BaInCuTe2Se (Cmc21) by r2SCAN -> unit cell volume 700.1 Å³, number of atoms in the cell 24
Sm6Bi2O7 (P-4m2) by r2SCAN+rVV10 -> unit cell volume 295.8 Å³, number of formula units Z 1, volume per atom 19.72 Å³
ScAuSi (P-6m2) by AM05 -> unit cell volume 103.0 Å³, number of formula units Z 2
rocksalt NbN by r2SCAN+rVV10 -> volume of the unit cell 85.36 Å³, number of formula units Z 4, volume per atom 10.67 Å³
AuInSe2 (I-42m) by r2SCAN+rVV10 -> unit cell volume (16 atoms) 444.3 Å³
Ta5NiGe2 (I4/mcm) by r2SCAN -> cell volume V (Z = 4) 513.3 Å³, volume per atom 16.04 Å³
Li2ZrN2 (P-3m1) by rev-vdW-DF2 -> cell volume 50.50 Å³, number of atoms in the cell 5
CrCl2 (Pnnm) by r2SCAN -> conventional cell volume 139.1 Å³, number of formula units Z 2, volume per atom 23.19 Å³
MgHg2Cl6 (C2/m) by PET-OMat-S+D3(BJ) (machine-learned potential) -> cell volume (18 atoms) 449.4 Å³
C6H9InF3NO (P2_1/c) by HSE06+D3(BJ) -> cell volume V (84 atoms) 866.0 Å³
Sc7CBr12 (R3) by r2SCAN+rVV10 -> unit cell volume (hexagonal axes) 1472 Å³, number of formula units Z 3
Ti3C2Si (P63/mmc) by HSE03 -> volume of the unit cell 142.1 Å³, number of atoms in the cell 12, volume per atom 11.84 Å³
Li3WO3F3 (C2/m) by r2SCAN+rVV10 -> unit cell volume 382.8 Å³, number of atoms in the cell 40, volume per atom 9.570 Å³
NbCr5 (Cmmm) by mBEEF -> unit-cell volume (12 atoms) 145.6 Å³, volume per atom 12.13 Å³
Sn2Sb2Se5 (Cm) by LDA -> unit cell volume (Z = 2) 483.3 Å³, volume per atom 26.85 Å³
YVO4 (Cmcm) by r2SCAN -> cell volume 357.8 Å³, number of formula units Z 4